Within r²SCAN+rVV10, CrGe2F6 [P-1, no. 2] (remark: another spin order may be lower) is found to have a magnetic moment per formula unit of 4.00 μB. Ag2CoSiO4 [Pc] was studied in r2SCAN (remark: another spin order may be lower), where its net magnetic moment equals 3.02 μB/formula unit. SrHf8C2N8 [P21/m] was studied in r2SCAN, where its magnetic moment per formula unit equals 0.00 μB. Th2OsI2 [R-3m] was studied in HSE06+D3, where its magnetic moment per formula unit equals 0.00 μB. Within r²SCAN+rVV10, La2YbAlBr3 [P4/mmm, no. 123] is found to have a total spin moment of 0.00 μB/formula unit. Within r2SCAN, ScW2Mo [P4/nmm, no. 129] is found to have a total magnetic moment per formula unit of 0.00 μB. NaReO3 [Pm-3m] was studied in PBEsol, where its magnetic moment equals 0.00 μB per formula unit. Within r²SCAN+rVV10, Na4OI2 [I4/mmm] is found to have a total magnetic moment per formula unit of 0.00 μB. In2Zr5Te8 [C2/m, no. 12] was studied in r²SCAN+rVV10, where its total spin moment equals 0.00 μB/formula unit. Within r2SCAN, cubic perovskite KBeH3 is found to have a magnetic moment of 0.00 μB/formula unit. Within r2SCAN, Zn9B2N8 [P213, no. 198] is found to have a magnetic moment of 0.00 μB/formula unit. Within LDA, CoNi3Mn4 [Im-3m, no. 229] is found to have a total spin moment of 17.60 μB per formula unit. Within r²SCAN+rVV10, Tl2BrCl [Fm-3m, no. 225] is found to have a total magnetic moment of 0.00 μB/formula unit. Ir4Mn [R-3m, no. 166] was studied in N12 (remark: not the ground state), where its magnetic moment equals 0.90 μB per formula unit. Within r2SCAN, HfBi [P4/nmm, no. 129] is found to have a magnetic moment of 0.00 μB per formula unit. Within r²SCAN+U, K2Co3V2O8(OH)2 [C2/m, no. 12] is found to have a total magnetic moment of 0.00 μB per formula unit.